{"formula": "CdGeS₂", "sg": "I4/mcm", "xc": "LDA", "volume of the conventional unit cell [Å³]": 374.3, "number of atoms in the cell": 16}
{"formula": "Al₃NiTi₂", "sg": "R3̄m", "xc": "PBEsol", "volume of the conventional unit cell (hexagonal axes, Z = 3) [Å³]": 262.0}
{"formula": "PoO₂", "sg": "Fm3̄m", "xc": "HSE06", "volume of the conventional unit cell [Å³]": 159.6, "number of formula units Z": 4}
{"formula": "TiOBr", "sg": "Pmmn", "xc": "revTPSS", "remark": "it relaxed far from the starting structure", "volume of the conventional unit cell [Å³]": 134.7, "number of atoms in the cell": 6}
{"formula": "YNiC2", "sg": "Amm2", "xc": "BLYP", "volume of the conventional unit cell [Å³]": 102.2, "number of atoms in the cell": 8}
{"formula": "alpha-Sn", "sg": "Fd-3m", "xc": "PBEsol", "volume of the conventional unit cell (8 atoms) [Å³]": 278.4}
{"formula": "Ga₂Y", "sg": "P6/mmm", "xc": "PBEsol", "volume of the conventional unit cell [Å³]": 60.56, "number of formula units Z": 1}
{"formula": "BiLiO₂", "sg": "C2/c", "xc": "r2SCAN", "volume of the conventional unit cell (Z = 4) [Å³]": 270.9, "volume per atom [Å³]": 16.93}